DFT results

Within r²SCAN, the (131) surface of Zr-Ir compound ZrIr (Cmcm) is found to have a work function of 4.08 eV. Within r²SCAN, the Ba-Ni-Al compound BaNi₃Al₂ (P6/mmm) is found to have a field gradient Vzz (Ba) of 14.2 ×10²¹ V/m², a field gradient's asymmetry (Ba) of 0.00, a quadrupole coupling size (Ba) of 80.8 MHz, a highest NQR line (Ba) of 40.4 MHz, a field gradient Vzz (Ni) of -1.32 ×10²¹ V/m² and a field gradient's asymmetry (Ni) of 0.44. Within r²SCAN, zinc beryllium selenide (ZnBeSe₂) (I4̄2d) is found to have a mean Bader basin volume (Zn) of 14.2 Å³, a mean Bader basin volume (Be) of 2.4 Å³ and a mean Bader basin volume (Se) of 31.2 Å³. Within r²SCAN, Sr4Ta3O10 (I4/mmm) is found to have a unscreened plasma energy of free electrons of 3.78 eV, a least unscreened plasma energy over polarisations of 1.77 eV, a lowest plasmon of 2.26 eV, a width of clear window above plasmon of 0.08 eV, a plasmonic quality −ε1/ε2 at 633 nm of 1.5 and a sunlight absorbed by an opaque piece of 42 %. Within r²SCAN, Sc3Ni6Al2 (Im-3m) is found to have a plasma energy of 2.3 eV, a root mean square Fermi speed of 0.23 ×10⁶ m/s, a coupling weighted logarithmic mean phonon energy of 22 meV, a coupling weighted root mean square phonon energy of 24 meV, a lambda times mean square phonon energy of 130 meV² and a phonon energy below which half of lambda lies of 22 meV. the Sc-Ni-Ga compound Sc₈NiGa₂ (C2/m) was studied in r²SCAN, where its field gradient Vzz (Ni) equals 2.19 ×10²¹ V/m², its field gradient's asymmetry (Ni) equals 0.31, its quadrupole coupling size (Ni) equals 8.59 MHz, its highest NQR line (Ni) equals 4.36 MHz, its field gradient Vzz (Ga) equals 4.07 ×10²¹ V/m² and its field gradient's asymmetry (Ga) equals 0.32. AlB2P3 (P3m1) (on the lattice of AlB2As3) was studied in HSE06, where its lowest optical phonon at the zone centre (negative if imaginary) equals 136.9 cm⁻¹. Fm-3m LaTe(100) on F-43m GaN(100) was studied in r²SCAN+rVV10 with HSE06 band edges (remark: this method failed a lab check: a barrier's change between two metals on one substrate), where its electron barrier equals 1.48 eV and its hole barrier equals 1.53 eV. Al₂OSi (I4̄2d) was studied in r²SCAN, where its vibrational free energy (50 K) equals 57 meV/atom, its vibrational free energy (100 K) equals 56 meV/atom, its vibrational free energy (200 K) equals 46 meV/atom, its vibrational free energy (298 K) equals 28 meV/atom, its vibrational free energy (600 K) equals -64 meV/atom and its vibrational free energy (1000 K) equals -243 meV/atom. The (111) surface of lithium zinc indium sulfide (LiZn₃InS₅) (I4̄) was studied in r²SCAN+rVV10, where its surface energy equals 0.79 J/m2. Within r²SCAN+rVV10, SrF₂ (111) on PtS (101), fit 2 is found to have a work of separation of 0.607 J/m², a shortest distance across of 2.04 Å and an interface dipole of -0.882 eV. Within r²SCAN, Mg(BF4)F (C2/c) is found to have an electron density of states mass of 0.61 m_e, an effective density of conduction states at 300 K of 1.2e+19 per cm³, a distance to the next conduction band of 3.34 eV, a hole mass of 41 m_e, a hole density of states mass of 32 m_e and an effective density of valence states at 300 K of 4.5e+21 per cm³. Within LDA, HfPdAgAl (F-43m) is found to have an elastic constant C44 of 54.01 GPa and a Poisson's ratio (Hill average) of 0.422. Within r²SCAN, the Sc-Zr-Nb compound ScZr₃Nb (P1̄) is found to have a colour CIELAB (L*) of 81, a colour CIELAB (a*) of 1, a colour CIELAB (b*) of -1 and a colour CIELAB (C*) of 1. Within r²SCAN, Yb5Au3 (I4/mcm) (remark: metallic, and in good metals electrons carry most of the heat) is found to have a bulk over shear modulus of 2.77, a longitudinal sound speed of 2.55 km/s, a transverse sound speed of 1.26 km/s, a mean sound speed of 1.42 km/s, a Debye temperature of 142 K and a minimum lattice thermal conductivity of 0.32 W/(m K). Within r²SCAN, Cd₂SSe (I4̄2d) is found to have a volume of 27.0 Å³/atom. Sr3Pt4Sb4 (Immm) was studied in r²SCAN+rVV10, where its resistivity times mean free path along worst axis equals 58.8 ×10⁻¹⁶ Ω m². Within r²SCAN+rVV10, Pd (001) bonded to Pd-ended PdCoO₂ (0001) (delafossite structure) is found to have a work of separation of 3.98 J/m², a work of adhesion (at most twice the metal's surface energy) of 3.98 J/m², a contact angle of 26 degrees and a spacing of 2.21 Å. strontium silver fluoride (Sr₂Ag₂F₇) (C2/m) was studied in r²SCAN, where its elastic constant (C11) equals 81.9 GPa, its elastic constant (C12) equals 37.0 GPa, its elastic constant (C13) equals 27.2 GPa, its elastic constant (C22) equals 51.7 GPa, its elastic constant (C23) equals 22.8 GPa and its elastic constant (C33) equals 26.5 GPa. Within PET-MAD-S 1.6 (machine-learned potential), the W-Pd compound WPd₇ (I4/mmm) is found to have a shear modulus (Hill average) of 72.41 GPa, a Young's modulus (Hill average) of 193.0 GPa, an elastic constant C11 of 265.5 GPa, an elastic constant C12 of 144.3 GPa, an elastic constant C13 of 164.4 GPa and an elastic constant C33 of 250.2 GPa. Within r²SCAN, As₃Ni₁₂Si (P4/mmm) is found to have a plasma frequency of 3.07 eV, a rms Fermi velocity of 2.34 ×10⁵ m/s, a resistivity times mean free path of 13.5 ×10⁻¹⁶ Ω m², a lowest plasma frequency of 2.36 eV, a highest plasma frequency of 3.36 eV and a resistivity times mean free path along best axis of 11.0 ×10⁻¹⁶ Ω m². indium tin sulfide (In₄SnS₇) (Pc) was studied in r²SCAN+rVV10, where its electron mass (at 10° from a) equals 0.31 m_e, its electron mass (along b) equals 0.34 m_e and its electron mass (at 10° from the normal to the ab plane) equals 0.88 m_e. K2CeSe3 (C2/m) was studied in r²SCAN+rVV10, where its energy above hull equals 0.0 meV/atom, its cohesive energy equals 4.12 eV/atom and its density equals 4.07 g/cm³. scandium indium selenide (ScIn₂Se₄) (R3̄m) was studied in r²SCAN+rVV10, where its nearest neighbours (In–Se) equals 2.63 Å and its nearest neighbours (Sc–Se) equals 2.74 Å. the Ca-La-Ni-Pt compound Ca₂LaNi₂Pt₇ (R3̄m) was studied in r²SCAN, where its sizes of spin moments (with spin-orbit coupling, Ni) equals 0.51 μB. calcium aluminum vanadium oxide (Ca₂AlVO₆) (C2/m) was studied in r²SCAN, where its strongest infrared line equals 293 cm-1, its strongest infrared line's intensity equals 3548 km/mol, its total infrared intensity equals 15617 km/mol and its highest polar longitudinal frequency equals 805 cm-1. Within r²SCAN, Fe2Al (P-3m1) is found to have a shear modulus of 82.9 GPa, a Young's modulus of 211 GPa, a Poisson ratio of 0.27, a density of 6.23 g/cm³, a hydrostatic bulk modulus of 155 GPa and a universal anisotropy index of 2.9. the Zn₀.₈₇₅Cd₀.₁₂₅Se₀.₉₃₇₅Te₀.₀₆₂₅–ZnSe₁₋ₓTeₓ (x = 0.0625) heterointerface (substrate: GaAs(001)) was studied in HSE06 + SOC, where its electron barrier from the first layer into the second equals 0.145 eV, its hole barrier from the first layer into the second equals 0.052 eV, its calculated first layer's gap equals 1.983 eV and its calculated second layer's gap equals 2.180 eV. La8LuSc5Al2O24 (P-1) was studied in HSE06, where its calculated band gap equals 5.85 eV. Within r²SCAN with HSE06 band edges, nitrogen substituting for selenium in defect chalcopyrite Al₂HgSe₄ (at the chemical potential limit most favorable to the defect) (remark: further charges may be stable) is found to have a formation energy with Fermi level in mid gap of 2.57 eV. 3R-CuGaO₂ was studied in HSE06+BSE, where its binding energy of the lowest direct exciton equals 0.330 eV and its refractive index at 589 nm with excitons equals 2.478. CoIrAl2 (P4/mmm) was studied in r²SCAN, where its mean Bader basin volume (Co) equals 16.1 Å³, its mean Bader basin volume (Ir) equals 25.1 Å³ and its mean Bader basin volume (Al) equals 4.7 Å³.